DFT results

Q: What does SCAN+rVV10 give for monoclinic MgMoSe4 (magnesium molybdenum selenide) (C2/c, monoclinic)?
A: The conventional cell volume is 590.4 Å³ and the number of atoms in the cell is 24.

Q: What does PBE+U give for cubic Gd-Ir-In compound Gd4IrIn (F-43m, cubic)?
A: The volume of the conventional unit cell (96 atoms) is 2668 Å³ and the volume per atom is 27.79 Å³.

Task: estimate the DFT (PBEsol) result for orthorhombic Zr-Pt-Cu compound ZrPtCu2 (Cmcm, orthorhombic).
Answer: unit cell volume (16 atoms) 241.9 Å³

Task: estimate the PET-MAD-S 1.6 (machine-learned potential) result for hcp Pt (P63/mmc).
Answer: volume of the conventional unit cell 31.06 Å³ and number of atoms in the cell 2

Q: What does r2SCAN meta-GGA give for Li3Sr3Zn (Imm2)?
A: The unit cell volume (14 atoms) is 486.5 Å³.

Q: What does r2SCAN meta-GGA give for tetragonal ordered Hf0.75Zr0.25H2 (I4/mmm, tetragonal)?
A: The volume of the conventional unit cell is 208.9 Å³ and the number of atoms in the cell is 24.

Task: estimate the r2SCAN meta-GGA result for monoclinic CaZrSe3 (calcium zirconium selenide) (P2/m, monoclinic).
Answer: cell volume (Z = 16) 2244 Å³ and volume per atom 28.05 Å³

Q: What does DFT (PBE) give for rhombohedral ordered Ge0.25Si0.75 (R3m, rhombohedral)?
A: The conventional cell volume (hexagonal axes) is 254.1 Å³ and the number of atoms in the cell is 12.

Task: estimate the DFT (PBEsol) result for orthorhombic Al2B2N3P (Amm2, orthorhombic).
Answer: unit cell volume 158.1 Å³ and number of formula units Z 2

Task: estimate the rev-vdW-DF2 result for hexagonal AgCuN6Si4 (P-6m2, hexagonal).
Answer: unit cell volume 261.1 Å³, number of formula units Z 2 and volume per atom 10.88 Å³

Q: What does r2SCAN meta-GGA give for monoclinic La-Ir-In compound La8IrIn2 (C2/m, monoclinic)?
A: The cell volume V (Z = 2) is 699.8 Å³ and the volume per atom is 31.81 Å³.

Task: estimate the DFT (PBEsol) result for LuSbAs (C2).
Answer: volume of the conventional unit cell 552.3 Å³ and number of formula units Z 8